## ordered HgIn₀.₅GaAl₀.₅S₄ (C2), (101̄) surface
DFT-r2SCAN results
surface ionisation potential from a semi-local functional: 7.14 eV
surface semi-local DFT electron affinity (EA): 5.11 eV